Simulation summary

1. Al2As3B4PSb2 [Cm]: r²SCAN hole mass (harmonic mean over directions) 0.251 m_e
2. amorphous O0.6La0.2Al0.2, C_i center, mean over sites: r²SCAN (remark: the same calculation in HSE06 failed its lab check; a learned potential made the glass) transition level above valence band (-2/-3) 3.12 eV, transition level above valence band (-3/-4) 3.07 eV, transition level above valence band (+4/+2) 1.72 eV, transition level above valence band (+2/0) 2.78 eV, transition level above valence band (+1/-1) 2.74 eV, transition level above valence band (-1/-3) 3.14 eV
3. AlBaCuSi2 [I-4m2], -0.8% uniaxial strain along [001]: PBEsol lowest optical phonon at the zone centre (negative if imaginary) 42.66 cm⁻¹
4. Li2Te3Th [C2/m]: r²SCAN+rVV10 nearest neighbours (Li–Te) 3.02 Å, nearest neighbours (Th–Te) 3.12 Å
5. F6Fr2NaRh [Fm-3m]: r²SCAN elastic constant (C11) 56.8 GPa, elastic constant (C12) 33.1 GPa, elastic constant (C44) 24.3 GPa
6. BaCu2F2SeSrTe [P4/nmm]: HSE06 theoretical least direct gap 2.17 eV, density 5.94 g/cm³
7. ferrous pyrophosphate (Fe2P2O7) [P-1]: r²SCAN+U shear modulus 51.1 GPa, Young's modulus 133 GPa, Poisson ratio 0.30, density 3.85 g/cm³, hydrostatic bulk modulus 92.8 GPa, universal anisotropy index 2.0
8. CsCl-type RhZn, on the lattice of RhAl: PBEsol electron-phonon coupling constant λ 0.193, electrons' mean free path at 300 K 16.36 nm
9. O8PbSn3 [P2/m]: r²SCAN shear modulus 84 GPa, Young's modulus 219 GPa
10. CuLaSe3Sr [Cmcm], (130) surface, top layer Cu, then SrSe, from the bulk band edges: HSE06 surface ionization energy 4.72 eV
11. amorphous Si–C–H (21 at.% Si, 54 at.% C and 25 at.% H, 2.129 g/cm3): r²SCAN+rVV10 (remark: a learned potential made the glass) Young's modulus 149.285 GPa, mean bond length 1.755 Å, formation energy 0.280 eV/atom, pressure 0.995 GPa
12. Mg2CdZnS4 [Cm]: PBEsol lowest optical phonon at the zone centre (negative if imaginary) 52.06 cm⁻¹, mean electronic relative permittivity 5.053, long-wavelength refractive index (mean over directions) 2.248
13. Pca21 Bi2MoO6(100) on F-43m GaAs(110): r²SCAN+rVV10 work of separation 0.771 J/m², shortest distance across 1.92 Å, interface dipole -0.478 eV
14. MnNi4Pt [Cmmm]: r²SCAN formation energy -0.21 eV per atom
15. half-Heusler hafnium nickel tin, V_Sn center, in the growth that favours it most: r²SCAN with HSE06 band edges (remark: further charges may be stable) formation energy with Fermi level at valence band top (charge +2) 3.88 eV, formation energy with Fermi level at valence band top (charge +1) 3.90 eV, formation energy with Fermi level at valence band top (charge 0) 4.11 eV
16. Ag6O20Te4W3 [C2/c], V_O center, site 8f at 0.21 0.06 0.34: HSE06 (remark: further charges may be stable) transition level above valence band (+2/0) 1.67 eV, transition level below conduction band (+2/0) 2.21 eV
17. CoIr2Zn [R3m]: r²SCAN with spin–orbit coupling magnetic anisotropy constant -6.68 MJ/m³, magnetic anisotropy energy -2.2 meV per magnetic atom, spin magnetisation 0.57 T
18. Br6SrTh [Pmma], Th_Sr center: r²SCAN+rVV10 with HSE06 band edges (remark: further charges may be stable) zero phonon line (hole capture at charge +1) 2.81 eV, relaxation energy (hole capture at charge +1) 0.53 eV, mean phonon energy (hole capture at charge +1) 17 meV, lower bound on the Huang Rhys factor (hole capture at charge +1) 30.9, classical barrier to nonradiative capture (hole capture at charge +1) 2.45 eV, emission peak if radiative (hole capture at charge +1) 2.28 eV
19. amorphous Ta0.82Zr0.18O2.41: r²SCAN+rVV10 (remark: a learned potential made the glass) mean Born charge (O) -2.50 e, mean Born charge (Ta) 6.12 e, mean Born charge (Zr) 5.57 e
20. AuIrSn4 [P4/mmm]: PBEsol density of states within about 0.4 eV of the Fermi level 0.429 states/eV per atom
21. Cs2MgNp2S6 [C2/m]: r²SCAN+rVV10 electron mass (along b) 3.4 m_e, electron mass (along a) 9.8 m_e
22. Hf4NiRh [I422]: r²SCAN width of hyperbolic range 0.00 eV, mean interband ε2 from 800 to 2500 nm 55
23. N3Sc2Zr [I4/mmm]: SevenNet-l3i5 (machine-learned potential) (remark: without LO-TO splitting) highest zone-center phonon frequency 556 cm⁻¹
24. Bi8Te9 [R-3m], pair of Bi_Te and Te_Bi antisite defects, charge: 0: r²SCAN+rVV10 energy to exchange two nearby atoms 0.13 eV
25. BaCu2F8 [C2]: r²SCAN with spin–orbit coupling (remark: The undoped crystal's own electrons and holes change the coefficient by 10 μV/K or more up to 10¹⁹ per cm³ at 900 K, and the second set's often at heavier doping and lower temperature too. Those values hang on the gap, and on giving electrons and holes the same relaxation time. r2SCAN usually makes a gap too narrow. HSE06 gives these bands a gap of 3.42 eV; The holes are so heavy that they may hop rather than move in bands, which the calculation assumes) undoped Seebeck coefficient with scattering by density of states (600 K) 565 μV/K, undoped Seebeck coefficient with scattering by density of states (900 K) 464 μV/K
26. C2Cs2F2O6Pb3Po [R3m]: PBE0 net magnetic moment 0.00 μB per atom
27. Ni2Si on 4H-SiC(0001): r²SCAN with HSE06 band edges (remark: this method failed its lab check) electron barrier 1.53 eV, hole barrier 1.61 eV [expt.: Ni2Si on SiC (4H): Schottky barrier for electrons 1.6 eV (n-type, approximate, silicide formed by thermal reaction of Ni film), Schottky barrier for holes 0.75 eV (1e+20 carriers per cm³, annealed ohmic contact, Al-implanted p-type (Al concentration given), thermionic field emission fit, contact resistivity vs temperature)]
28. full-Heusler Co2MnAl(110)/tetragonal AlInAs2(100) [zincblende (110)] junction: r²SCAN+rVV10 shortest distance across 2.39 Å, interface dipole 0.17 eV
29. R3m ZrCl2(0001) on P63mc ZnO(11-20), fit 3: r²SCAN+rVV10 with HSE06 band edges valence offset (film less substrate) 2.51 eV, conduction offset (film less substrate) 1.35 eV
30. Co2GaIr2Ti2Zn [P-4m2]: r²SCAN elastic constant (C11) 337 GPa, elastic constant (C12) 97.4 GPa, elastic constant (C13) 179 GPa, elastic constant (C33) 256 GPa, elastic constant (C44) 123 GPa, elastic constant (C66) 37.2 GPa
31. ErK3O8V2 [P-3m1]: r²SCAN formation energy -2.82 eV per atom
32. Ag3Te4V [P-43m]: PET-MAD-S 1.6 (machine-learned potential) lowest optical phonon at the zone centre (negative if imaginary) 33.16 cm⁻¹